Within DFT-r2SCAN, hexagonal MoHf2C3 (P63/mmc, #194) is found to have a total magnetic moment per formula unit of 0.00 μB.
Within r²SCAN+rVV10, tetragonal NbTi4Sr5N10 (P4/n, #85) is found to have a total magnetic moment per formula unit of 0.00 μB.
Within DFT-r2SCAN, tetragonal NiRuSi (P4/nmm, #129) (remark: another spin order may be lower) is found to have a total magnetic moment per formula unit of 1.59 μB.
Within DFT-r2SCAN, tetragonal ZrSiP (P4/nmm, #129) is found to have a total magnetic moment per formula unit of 0.00 μB.
Within r²SCAN+rVV10, orthorhombic AuNiTe (Pnma, #62) is found to have a total magnetic moment per formula unit of 0.00 μB.
rhombohedral AlLiK2F6 (R-3m, #166) was studied in DFT-r2SCAN, where its total magnetic moment per formula unit equals 0.00 μB.
cubic BiCs2Br6 (Fm-3m, #225) was studied in r²SCAN+rVV10, where its total magnetic moment per formula unit equals 0.00 μB.
orthorhombic AlBa2Li4P (Pmm2, #25) was studied in DFT-r2SCAN, where its total magnetic moment per formula unit equals 0.00 μB.
monoclinic Al4Y2Sr6O15 (C2, #5) was studied in DFT-r2SCAN, where its total magnetic moment per formula unit equals 0.00 μB.
Within DFT-r2SCAN, monoclinic Tc3NaSb2 (C2/m, #12) is found to have a total magnetic moment per formula unit of 0.00 μB.
tetragonal CuC4N6 (P42/mnm, #136) was studied in HSEsol (remark: another spin order may be lower), where its total magnetic moment per formula unit equals 1.00 μB.
Within DFT-r2SCAN, hexagonal SrLiP (P-6m2, #187) is found to have a total magnetic moment per formula unit of 0.00 μB.
cubic Co8Mn3Si5 (Pm-3m, #221) was studied in DFT-r2SCAN, where its total magnetic moment per formula unit equals 17.00 μB.
Within DFT-PBEsol, orthorhombic GaV2Ti2S8 (Imm2, #44) (remark: other calculations of this phase find no net moment) is found to have a total magnetic moment per formula unit of 0.96 μB.
Within DFT-r2SCAN, Rh3SbTe3 (Cm) is found to have a total magnetic moment per formula unit of 0.00 μB.
Within optB86b-vdW, Cu2CdI4 (I222) is found to have a total magnetic moment per formula unit of 0.00 μB.
Y8P3I8 (R-3m) was studied in r²SCAN+rVV10, where its total magnetic moment per formula unit equals 0.00 μB.
triclinic RuTi3Bi6O18 (P1, #1) was studied in DFT-r2SCAN, where its total magnetic moment per formula unit equals 2.00 μB.
Within r²SCAN+rVV10, Rb2K2BeAs2 (R-3m) is found to have a total magnetic moment per formula unit of 0.00 μB.
tetragonal Os5Mn4Tc (P4/mmm, #123) was studied in DFT-PBEsol, where its total magnetic moment per formula unit equals 0.00 μB.
rhombohedral Cr6Fe7 (R-3m, #166) was studied in DFT-r2SCAN (remark: doubtful; another spin order may be lower), where its total magnetic moment per formula unit equals 10.25 μB.
trigonal U2La2O9 (P-3m1, #164) was studied in DFT-PBEsol, where its total magnetic moment per formula unit equals 0.00 μB.
cubic CoRhCr2 (Fm-3m, #225) was studied in DFT (LDA) (remark: another spin order may be lower), where its total magnetic moment per formula unit equals 5.67 μB.
ScFeGe (P-62m) was studied in DFT-PBE (remark: other calculations of this phase find no net moment), where its total magnetic moment per formula unit equals 1.78 μB.